{"formula": "LiBaBi", "sg": "P-6m2", "xc": "SevenNet-0 (machine-learned potential)", "conventional cell volume (3 atoms) [Å³]": 102.8}
{"formula": "Pd2Cl3F5", "sg": "Cm", "xc": "r²SCAN", "unit cell volume [Å³]": 322.7, "number of atoms in the cell": 20, "volume per atom [Å³]": 16.13}